Simulation summary

formula; symmetry; case; method; remark; result
triclinic Sc6P2S3O; P-1; neutral V(Sc) defect (next to 3 P and 3 S), 36-atom cell, from the pure elements; PBEsol; -; formation energy E_f 3.0 eV
tetragonal lanthanum iron oxide La3Fe2O7; I4/mmm; -; r²SCAN; -; average volume per atom 13 Å³/atom
cubic YB12(111)/orthorhombic TiGe2(111); -; -; r2SCAN+rVV10; -; closest atomic contact across the interface 2.00 angstrom
rhombohedral bismuth magnesium manganese oxide BiMg2MnO6; R3; -; r²SCAN; -; "unsigned on-site spin magnetic moment (Mn, w/ SOC) 2.41 μB; total spin moment (SOC included) 2.00 μB per formula unit"
monoclinic ordered MgSiSb1.5P0.5; C2; -; r2SCANh; -; formation energy from the elements -0.2 eV per atom
orthorhombic lithium chromium chloride Li5CrCl8; Cmmm; -; r2SCAN+U; -; T_CW 0.53 K
monoclinic KLaP2S6; P21/c; at 300 K; r²SCAN; -; "phonon thermal conductivity in the a direction inside one 100 nm grain 0.44 W/mK; intragrain lattice thermal conductivity along b for a grain size of 100 nm 1.0 W/mK; phonon thermal conductivity in the c direction inside one 100 nm grain 1.2 W/mK"
rhombohedral scandium aluminum gallium nitride Sc5AlGaN7; R3m; -0.5% biaxial strain in the (0001) plane; r²SCAN; -; "a 3.107 angstrom; unit cell dimension c 53.43 angstrom; crystallographic density D_x 4.679 g/cm³; average nearest-neighbor distance 2.188 angstrom; shortest Al–neighbor distance in the first coordination shell 2.117 angstrom; longest Al bond length in the first coordination shell 2.118 angstrom"
rhombohedral Ca-La-Ni compound Ca3La2Ni6; R-3m; -; r2SCAN+rVV10; -; K_0 46 GPa
monoclinic Mg-Ti-In compound Mg3Ti3In2; Pm; -; r²SCAN; -; "electron occupation of the 3d subshell per titanium atom 3.0; occupied Ti 3d band center relative to the Fermi level -1.28 eV; electron occupation of the 5s subshell per indium atom 1.4; occupied In 5s band center relative to the Fermi level -6.11 eV; electron occupation of the 5p subshell per indium atom 3.2; occupied In 5p band center relative to the Fermi level -2.49 eV"
SrFe2Ga9; P6/mmm; -; r²SCAN; -; "mean Sr Bader volume 19.9 Å³; mean Fe Bader volume 13.2 Å³; mean Ga Bader volume 17.9 Å³"
tetragonal Y-Ru-Au compound Y3RuAu2(110) surface; P4/mmm; 9.8 Å film; PBEsol; -; WF 3.5 eV
tetragonal calcium gold phosphide Ca8AuP5; I-4; -; r2SCAN shifted to the HSE06 gap; -; "theoretical E_onset − E_g 0.17 eV; lowest photon energy with direct absorption coefficient α_dir ≥ 10 μm⁻¹ 1.92 eV; 589 nm absorption coefficient due to k-conserving transitions 13 per μm; theoretical maximum power conversion efficiency of a 0.5 μm thick solar cell from direct absorption 23.0 %"
GdAg2; I4/mmm; -; r²SCAN; metallic, and in good metals electrons carry most of the heat; "Pugh ratio (K/G) 2.77; compressional wave velocity 3.51 km/s; transverse sound velocity 1.73 km/s; average acoustic velocity 1.94 km/s; θ_D 207 K; lower limit of lattice thermal conductivity 0.50 W/mK"
monoclinic ordered Cd0.5Hg0.5S0.75Te0.25; Pm; -; HSE06; -; theoretical E_gap 0.3 eV
orthorhombic Ge2SiC; Pmm2; -1.5% biaxial strain in the (001) plane; WC; -; "electronic density of states near the Fermi level (within about 0.2 eV) 0.227 states/eV per atom; mean Fermi speed 9.426 10⁵ m/s"
monoclinic gold indium telluride AuIn5Te8; C2; -; r2SCAN+rVV10 and r2SCAN; -; "Fröhlich α (electrons) 0.227; electron polaron binding energy E_p 3.9 meV; polaron mass for electrons 0.12 m_0; valence-band Fröhlich constant 0.374; binding energy E_pol of a hole polaron 6.4 meV; average ħω_LO 17 meV"
hexagonal ordered LaNiGe0.5Si0.5; P-6m2; -; PBEsol; -; "electronic density of states near the Fermi level (within about 0.2 eV) 1.004 states/eV per atom; Hill shear modulus 29.39 GPa; E_Hill 80.10 GPa; elastic constant C11 145.4 GPa; elastic constant C12 98.23 GPa; elastic constant C13 67.43 GPa"
HfSn2S6; P-31m; sheet, 1 layer; LDA; -; theoretical minimum vertical band gap 0.981 eV
cubic Co-Ni compound Co7Ni; Fm-3m; double counting: fixed, bands: pbesol, kelvin: 600; PBEsol+DMFT at 600 K with a fixed double counting; -; magnetic-ion contribution to the states at the poorer edge of the DMFT gap (0 if there is no gap or a wide band sets it) 0.00 %
zinc telluride ZnTe; -; Te(Zn) defect; HSE06; -; "trap level E_t − E_v (-/2-) 1.52 eV; trap depth E_c − E_t (-/2-) 0.80 eV"
orthorhombic lithium silver tin bromide LiAgSnBr4; Imma; -; r2SCAN + spin-orbit coupling; -; "spin-splitting energy ΔE (VB) 0.00 meV; valence-band spin-splitting coefficient α 0.00 eV Å; spin-orbit-induced spin splitting in the conduction band 0.00 meV; conduction-band spin-splitting constant α 0.00 eV Å"
Sc3MgAu2; Pmc21; -; r²SCAN; -; "bandwidth of hyperbolic dispersion 0.00 eV; average imaginary part of the interband relative permittivity (800–2500 nm) 35"
AgRhF4; C2/c; -; r²SCAN; -; highest polar LO phonon frequency 582 cm-1